DFT results

crystal & space group & case & method & remark & result \\
\hline
Zn$_{4}$Rh$_{2}$Mg$_{3}$ & C2/m & - & DFT (r2SCAN) & - & volume 14.9 Å³/atom \\
CuSrSbOSe$_{2}$ & P2$_{1}$/m & missing copper atom, optimal growth conditions for forming the defect & r2SCAN with HSE06 band edges & - & formation energy with Fermi level at valence band top (charge 0) 0.69 eV; formation energy with Fermi level at valence band top (charge -1) 0.75 eV \\
Mo$_{4}$Zr$_{9}$Si & P6$_{3}$/mmc & - & DFT (r2SCAN) & - & interband ε2 (3 eV) 19; interband ε2 (5 eV) 10 \\
aluminum nitride & Fm$\bar{3}$m & nitrogen on the aluminum site & hybrid DFT (HSE06) & - & transition level above valence band (-2/-3) 2.89 eV; transition level below conduction band (-2/-3) 3.17 eV; transition level above valence band (-3/-4) 4.08 eV; transition level below conduction band (-3/-4) 1.98 eV \\
In$_{2}$Zn$_{9}$Ca & R$\bar{3}$m & - & DFT (r2SCAN) & - & plasma frequency 5.91 eV; rms Fermi velocity 8.26 ×10⁵ m/s; resistivity times mean free path 12.7 ×10⁻¹⁶ Ω m²; lowest plasma frequency 5.45 eV; highest plasma frequency 6.12 eV; resistivity times mean free path along best axis 11.9 ×10⁻¹⁶ Ω m² \\
half-Heusler SnCoTa & - & - & DFT (r2SCAN) & - & mean phonon frequency (Ta) 139 cm-1; mean phonon frequency (Co) 247 cm-1; mean phonon frequency (Sn) 168 cm-1 \\
film of V$_{2}$AlC (0001) on PbS (100) & - & - & r2SCAN+rVV10 with HSE06 band edges & this method failed a lab check: a barrier's change between two metals on one substrate & hole barrier 0.16 eV \\
FeCoRb$_{2}$Se$_{4}$ & Fddd & - & r2SCAN+rVV10 & - & volume 28.3 Å³/atom \\